Simulation summary

- K2N2Cl (C2/m): vdW-DF3-opt2 density of states within about 0.4 eV of the Fermi level 0.482 states/eV per atom
- Mg$_2$Sc$_3$Pd$_3$ (P6$_3$/mcm, no. 193), neutral Pd-on-Mg antisite (Pd$_\text{Mg}$), calculated in a cell of 32 atoms: HSE06 density of states within about 0.4 eV of the Fermi level 0.610 states/eV per atom
- MgAg$_5$Bi$_2$Se$_8$ (P$\bar{4}$2m, no. 111), dopant pair: middle: HSE06 density of states within about 0.4 eV of the Fermi level 0.316 states/eV per atom
- CaCu$_2$P$_2$ (I4/mmm, no. 139), Cl atom occupying a P lattice site (Cl$_\text{P}$), 1 out of 18: r2SCAN+SOC density of states within about 0.4 eV of the Fermi level 0.262 states/eV per atom
- Co$_4$PtNi$_3$ (Pmma, no. 51): HSE06 density of states within about 0.4 eV of the Fermi level 0.340 states/eV per atom, spin polarisation near the Fermi level -40.90 %, largest spin moment on one atom 2.230 μB
- FeNb$_2$S$_6$, P atom occupying a S lattice site (P$_\text{S}$) (site 1 of 3) in a sheet, 1 out of 18: vdW-DF-C09 (remark: doubtful: the cell's symmetry or starting geometry may have kept it from a lower structure) density of states within about 0.4 eV of the Fermi level 0.431 states/eV per atom, spin polarisation near the Fermi level -50.79 %, net spin moment of the cell 6.591 μB, largest spin moment on one atom 2.303 μB
- La$_2$NiAl$_4$Ge$_2$ (I4/mmm, no. 139), Ca atom occupying a La lattice site (Ca$_\text{La}$), 1 out of 8: optPBE-vdW density of states within about 0.4 eV of the Fermi level 0.453 states/eV per atom
- CoPd$_2$ (Immm, no. 71), two-up, two-down spin sequence: r2SCAN density of states within about 0.4 eV of the Fermi level 0.843 states/eV per atom, largest spin moment on one atom 2.296 μB
- Sn7Ge2Si7 (P2): HISS density of states within about 0.4 eV of the Fermi level 0.006 states/eV per atom
- WTa$_2$Al$_8$ (C2/m, no. 12), uniaxial [001] strain of -3%: r2SCAN density of states within about 0.4 eV of the Fermi level 0.346 states/eV per atom, energy relative to the unstrained cell 8.264 meV/atom, uniaxial stress, positive in tension -5.804 GPa
- La2YPt4Ga3 (C222), Ge substituting for Ga (8-fold site), 1 in 9: r2SCAN density of states within about 0.4 eV of the Fermi level 0.589 states/eV per atom
- ScCu$_7$O$_{12}$ (Im$\bar{3}$, no. 204), (110)-plane biaxial strain: +1.5%: r2SCAN density of states within about 0.4 eV of the Fermi level 0.381 states/eV per atom, energy relative to the unstrained cell 3.733 meV/atom, mean in-plane stress, positive in tension 4.536 GPa